{"formula": "As2 Mg2 Y1", "sg": "P-3m1", "xc": "PET-OMAD-S (machine-learned potential)", "lowest optical phonon at the zone centre (negative if imaginary) [cm⁻¹]": 122.2, "mean linear thermal expansion coefficient at 300 K [10⁻⁶/K]": 11.08, "mean Grüneisen parameter at 300 K": 1.237, "heat capacity at constant pressure at 300 K [J/(mol K)]": 117.65, "entropy at 298.15 K [J/(mol K)]": 163.30}
{"formula": "Al4PAs3", "sg": "Pm", "xc": "PET-OMAD-S (machine-learned potential)", "lowest optical phonon at the zone centre (negative if imaginary) [cm⁻¹]": 62.74, "mean linear thermal expansion coefficient at 300 K [10⁻⁶/K]": 3.901, "mean Grüneisen parameter at 300 K": 0.511, "heat capacity at constant pressure at 300 K [J/(mol K)]": 174.88, "entropy at 298.15 K [J/(mol K)]": 210.80}